Compound  Symmetry  Method  Formation energy from the elements [eV/atom]
Ce6IrBr10  #2  r2SCAN+U  -1.97
CaSn2Te3  P-3m1  BLYP  -0.80